Computed values

TASK run on Ba2HfO4 (space group I4/mmm) finished: calculated excess of the least direct gap over the band gap in TASK = 0.16 eV
TASK run on SrTi(AsO4)2 (space group C2/m) finished: calculated excess of the least direct gap over the band gap in TASK = 0.00 eV